Simulation summary

r2SCAN+rVV10 gives NbOCl3 (P-421m) a volume of the unit cell of 455.8 Å³ and a number of formula units Z of 4.
SG4 predicts that K3SeO4H (P-43m) has a unit cell volume of 176.9 Å³ and a number of formula units Z of 1.
DFT (r2SCAN) predicts that Ag2MgGeS4 (Pc) has a cell volume (Z = 2) of 358.4 Å³.
DFT (r2SCAN) gives Tb2Sc2SnSiO (C2/m) a unit cell volume (28 atoms) of 584.1 Å³.
EAM (force field) gives TaW (Pm-3m) a unit cell volume (2 atoms) of 33.54 Å³.
DFT (r2SCAN) gives zinc-blende CuCl (F-43m) a unit-cell volume of 153.7 Å³ and a number of atoms in the cell of 8.
hybrid DFT (HSE06) gives Sc5Al3N8 (Pmmm) a cell volume of 164.4 Å³, a number of formula units Z of 1 and a volume per atom of 10.28 Å³.
DFT (PBEsol) gives BiSF (P4/nmm) a unit cell volume of 105.6 Å³ and a number of atoms in the cell of 6.
r2SCAN+U gives ZnMnTi2O6 (R3) a cell volume (hexagonal axes) of 318.9 Å³ and a number of atoms in the cell of 30.
DFT (PBEsol) predicts that AlB3N4 (Amm2) has a unit cell volume (Z = 2) of 116.7 Å³ and a volume per atom of 7.295 Å³.
DFT (r2SCAN) predicts that Y2Re3Ru (P63/mmc) has a unit cell volume of 220.1 Å³ and a number of formula units Z of 2.
MACE-MPA-0 (machine-learned potential) predicts that LaOH (F-43m) has a cell volume (12 atoms) of 178.4 Å³.